## Sc6NiGe2 (P-62m)
DFT-r2SCAN results
absorptive part of the interband relative permittivity at 3 eV: 11
absorptive part of the interband relative permittivity at 5 eV: 8.4

## BaY2Si6 (P6/mmm)
DFT-r2SCAN results
absorptive part of the interband relative permittivity at 3 eV: 7.3
absorptive part of the interband relative permittivity at 5 eV: 8.8

## Mo4BeB3 (Pmm2)
DFT-r2SCAN results
absorptive part of the interband relative permittivity at 0.5 eV: 70
absorptive part of the interband relative permittivity at 0.75 eV: 41
absorptive part of the interband relative permittivity at 1 eV: 34
absorptive part of the interband relative permittivity at 1.25 eV: 29
absorptive part of the interband relative permittivity at 1.5 eV: 27
absorptive part of the interband relative permittivity at 2 eV: 18

## YPd7Zn5 (Imm2)
DFT-r2SCAN results
absorptive part of the interband relative permittivity at 3 eV: 13
absorptive part of the interband relative permittivity at 5 eV: 4.9

## CuAgAu2 (P4/mmm)
DFT-r2SCAN results
absorptive part of the interband relative permittivity at 0.5 eV: 26
absorptive part of the interband relative permittivity at 0.75 eV: 19
absorptive part of the interband relative permittivity at 1 eV: 11
absorptive part of the interband relative permittivity at 1.25 eV: 5.1
absorptive part of the interband relative permittivity at 1.5 eV: 2.7
absorptive part of the interband relative permittivity at 2 eV: 3.9

## Au3Zn13 (Amm2)
DFT-r2SCAN results
absorptive part of the interband relative permittivity at 3 eV: 6.9
absorptive part of the interband relative permittivity at 5 eV: 3.1

## La5AgSn2 (I4/mmm)
DFT-r2SCAN results
absorptive part of the interband relative permittivity at 0.5 eV: 102
absorptive part of the interband relative permittivity at 0.75 eV: 46
absorptive part of the interband relative permittivity at 1 eV: 34
absorptive part of the interband relative permittivity at 1.25 eV: 29
absorptive part of the interband relative permittivity at 1.5 eV: 25
absorptive part of the interband relative permittivity at 2 eV: 18

## Pr3TiSb5 (P6_3/mcm)
r2SCAN+rVV10 results
absorptive part of the interband relative permittivity at 3 eV: 16
absorptive part of the interband relative permittivity at 5 eV: 11

## YAgCuTe3 (P2_1/m)
r2SCAN+rVV10 results
absorptive part of the interband relative permittivity at 3 eV: 9.3
absorptive part of the interband relative permittivity at 5 eV: 8.3

## Ac2Rh (R-3m)
r2SCAN+rVV10 results
absorptive part of the interband relative permittivity at 0.5 eV: 45
absorptive part of the interband relative permittivity at 0.75 eV: 23
absorptive part of the interband relative permittivity at 1 eV: 23
absorptive part of the interband relative permittivity at 1.25 eV: 19
absorptive part of the interband relative permittivity at 1.5 eV: 18
absorptive part of the interband relative permittivity at 2 eV: 17

## Sr2GaSi (Amm2)
DFT-r2SCAN results
absorptive part of the interband relative permittivity at 3 eV: 12
absorptive part of the interband relative permittivity at 5 eV: 5.9

## Rh2As (Pnma)
DFT-r2SCAN results
absorptive part of the interband relative permittivity at 3 eV: 16
absorptive part of the interband relative permittivity at 5 eV: 9.5

## La2PtGa5 (Cmcm)
DFT-r2SCAN results
absorptive part of the interband relative permittivity at 0.5 eV: 42
absorptive part of the interband relative permittivity at 0.75 eV: 38
absorptive part of the interband relative permittivity at 1 eV: 34
absorptive part of the interband relative permittivity at 1.25 eV: 32
absorptive part of the interband relative permittivity at 1.5 eV: 33
absorptive part of the interband relative permittivity at 2 eV: 28

## Ti3IrGa2 (C2/c)
DFT-r2SCAN results
absorptive part of the interband relative permittivity at 0.5 eV: 60
absorptive part of the interband relative permittivity at 0.75 eV: 46
absorptive part of the interband relative permittivity at 1 eV: 41
absorptive part of the interband relative permittivity at 1.25 eV: 36
absorptive part of the interband relative permittivity at 1.5 eV: 28
absorptive part of the interband relative permittivity at 2 eV: 25

## LaRh3Pd2 (P6/mmm)
DFT-r2SCAN results
absorptive part of the interband relative permittivity at 0.5 eV: 106
absorptive part of the interband relative permittivity at 0.75 eV: 55
absorptive part of the interband relative permittivity at 1 eV: 38
absorptive part of the interband relative permittivity at 1.25 eV: 37
absorptive part of the interband relative permittivity at 1.5 eV: 34
absorptive part of the interband relative permittivity at 2 eV: 22

## AgIn6Sn (P-1)
DFT-r2SCAN results
absorptive part of the interband relative permittivity at 0.5 eV: 169
absorptive part of the interband relative permittivity at 0.75 eV: 116
absorptive part of the interband relative permittivity at 1 eV: 71
absorptive part of the interband relative permittivity at 1.25 eV: 45
absorptive part of the interband relative permittivity at 1.5 eV: 32
absorptive part of the interband relative permittivity at 2 eV: 16

## TiCu4Sn (F-43m)
DFT-r2SCAN results
absorptive part of the interband relative permittivity at 0.5 eV: 65
absorptive part of the interband relative permittivity at 0.75 eV: 34
absorptive part of the interband relative permittivity at 1 eV: 20
absorptive part of the interband relative permittivity at 1.25 eV: 26
absorptive part of the interband relative permittivity at 1.5 eV: 76
absorptive part of the interband relative permittivity at 2 eV: 29

## Ir5ZnAl4 (P4/mmm)
DFT-r2SCAN results
absorptive part of the interband relative permittivity at 3 eV: 12
absorptive part of the interband relative permittivity at 5 eV: 7.6

## Y4Bi3P (Cmmm)
r2SCAN+rVV10 results
absorptive part of the interband relative permittivity at 0.5 eV: 6.7
absorptive part of the interband relative permittivity at 0.75 eV: 3.6
absorptive part of the interband relative permittivity at 1 eV: 12
absorptive part of the interband relative permittivity at 1.25 eV: 15
absorptive part of the interband relative permittivity at 1.5 eV: 13
absorptive part of the interband relative permittivity at 2 eV: 11

## Y6ScSe8 (Fm-3m)
r2SCAN+rVV10 results
absorptive part of the interband relative permittivity at 0.5 eV: 13
absorptive part of the interband relative permittivity at 0.75 eV: 9.4
absorptive part of the interband relative permittivity at 1 eV: 3.7
absorptive part of the interband relative permittivity at 1.25 eV: 1.5
absorptive part of the interband relative permittivity at 1.5 eV: 1.2
absorptive part of the interband relative permittivity at 2 eV: 1.7

## Zr4In3Al (P4/mmm)
DFT-r2SCAN results
absorptive part of the interband relative permittivity at 0.5 eV: 48
absorptive part of the interband relative permittivity at 0.75 eV: 21
absorptive part of the interband relative permittivity at 1 eV: 23
absorptive part of the interband relative permittivity at 1.25 eV: 20
absorptive part of the interband relative permittivity at 1.5 eV: 19
absorptive part of the interband relative permittivity at 2 eV: 16

## Mg5Rh3 (Cmmm)
DFT-r2SCAN results
absorptive part of the interband relative permittivity at 0.5 eV: 78
absorptive part of the interband relative permittivity at 0.75 eV: 68
absorptive part of the interband relative permittivity at 1 eV: 44
absorptive part of the interband relative permittivity at 1.25 eV: 30
absorptive part of the interband relative permittivity at 1.5 eV: 24
absorptive part of the interband relative permittivity at 2 eV: 16

## Nb2RuPd6 (C2/m)
DFT-r2SCAN results
absorptive part of the interband relative permittivity at 0.5 eV: 91
absorptive part of the interband relative permittivity at 0.75 eV: 58
absorptive part of the interband relative permittivity at 1 eV: 50
absorptive part of the interband relative permittivity at 1.25 eV: 45
absorptive part of the interband relative permittivity at 1.5 eV: 39
absorptive part of the interband relative permittivity at 2 eV: 32

## La3GaI3 (I4_132)
r2SCAN+rVV10 results
absorptive part of the interband relative permittivity at 3 eV: 4.9
absorptive part of the interband relative permittivity at 5 eV: 3.1

## Zr7In3 (C2/m)
DFT-r2SCAN results
absorptive part of the interband relative permittivity at 0.5 eV: 91
absorptive part of the interband relative permittivity at 0.75 eV: 57
absorptive part of the interband relative permittivity at 1 eV: 40
absorptive part of the interband relative permittivity at 1.25 eV: 31
absorptive part of the interband relative permittivity at 1.5 eV: 29
absorptive part of the interband relative permittivity at 2 eV: 21

## Hf2CrB6 (P6/mmm)
DFT-r2SCAN results
absorptive part of the interband relative permittivity at 3 eV: 14
absorptive part of the interband relative permittivity at 5 eV: 9.9

## NiRhGe2 (Pmc2_1)
DFT-r2SCAN results
absorptive part of the interband relative permittivity at 3 eV: 16
absorptive part of the interband relative permittivity at 5 eV: 13

## LaNi4Rh (Cmmm)
DFT-r2SCAN results
absorptive part of the interband relative permittivity at 3 eV: 14
absorptive part of the interband relative permittivity at 5 eV: 7.2

## La3RhSn3Ge2 (P-62m)
DFT-r2SCAN results
absorptive part of the interband relative permittivity at 0.5 eV: 56
absorptive part of the interband relative permittivity at 0.75 eV: 40
absorptive part of the interband relative permittivity at 1 eV: 27
absorptive part of the interband relative permittivity at 1.25 eV: 25
absorptive part of the interband relative permittivity at 1.5 eV: 29
absorptive part of the interband relative permittivity at 2 eV: 18

## Ca2Pt3CuGe4 (P-4m2)
DFT-r2SCAN results
absorptive part of the interband relative permittivity at 0.5 eV: 83
absorptive part of the interband relative permittivity at 0.75 eV: 50
absorptive part of the interband relative permittivity at 1 eV: 34
absorptive part of the interband relative permittivity at 1.25 eV: 21
absorptive part of the interband relative permittivity at 1.5 eV: 19
absorptive part of the interband relative permittivity at 2 eV: 12

## La4Bi2AsP (P2/m)
r2SCAN+rVV10 results
absorptive part of the interband relative permittivity at 0.5 eV: 8.6
absorptive part of the interband relative permittivity at 0.75 eV: 12
absorptive part of the interband relative permittivity at 1 eV: 12
absorptive part of the interband relative permittivity at 1.25 eV: 11
absorptive part of the interband relative permittivity at 1.5 eV: 11
absorptive part of the interband relative permittivity at 2 eV: 7.1

## La4SbSeS2 (P2/m)
r2SCAN+rVV10 results
absorptive part of the interband relative permittivity at 3 eV: 5.6
absorptive part of the interband relative permittivity at 5 eV: 6.0